tetragonal Ti2VPt (space group No. 131); r²SCAN; average Ti Bader charge 1.01 e; average V Bader charge 0.58 e; average Pt Bader charge -2.60 e
tetragonal Sr2MnAsO6 (space group No. 87); r2SCAN+U; average Sr Bader charge 1.63 e; average Mn Bader charge 1.85 e; average As Bader charge 2.85 e; average O Bader charge -1.33 e
monoclinic C5H13ClN2O (space group No. 4); r2SCAN+rVV10; average C Bader charge 0.37 e; average H Bader charge 0.20 e; average O Bader charge -1.26 e; average N Bader charge -1.23 e; average Cl Bader charge -0.77 e
trigonal SrPa2Se6 (space group No. 162); r2SCAN+rVV10; average Sr Bader charge 1.57 e; average Pa Bader charge 2.19 e; average Se Bader charge -0.99 e
Nb5VSn2 (space group P-4m2); r²SCAN; average Nb Bader charge 0.30 e; average V Bader charge 0.52 e; average Sn Bader charge -1.02 e
trigonal Ca3Pd2Zn2P4 (space group No. 164); r²SCAN; average Ca Bader charge 1.45 e; average Pd Bader charge -0.58 e; average Zn Bader charge 0.63 e; average P Bader charge -1.11 e
tetragonal magnesium gallium selenide (MgGa2Se4) (space group No. 121); r2SCAN+rVV10; average Mg Bader charge 1.64 e; average Ga Bader charge 1.09 e; average Se Bader charge -0.95 e
rhombohedral Pt2AuSi4 (space group No. 166); r²SCAN; average Pt Bader charge -1.84 e; average Au Bader charge -0.47 e; average Si Bader charge 1.04 e
monoclinic La3Ir2O (space group No. 15); r²SCAN; average La Bader charge 1.54 e; average Ir Bader charge -1.62 e; average O Bader charge -1.39 e
monoclinic KCo5Se8 (space group No. 12); r²SCAN; average K Bader charge 0.82 e; average Co Bader charge 0.60 e; average Se Bader charge -0.48 e
monoclinic Ba6PdP2 (space group No. 12); r2SCAN+rVV10; average Ba Bader charge 0.98 e; average Pd Bader charge -1.59 e; average P Bader charge -1.90 e
monoclinic La6Ir3In (space group No. 11); r²SCAN; average La Bader charge 1.27 e; average Ir Bader charge -2.03 e; average In Bader charge -1.51 e